{"compound": "Tl2Re3S6", "space_group": "#15", "method": "Meep, on r2SCAN+rVV10 with the gap of HSE06", "metalens zone efficiency at 633 nm [%]": 76.8}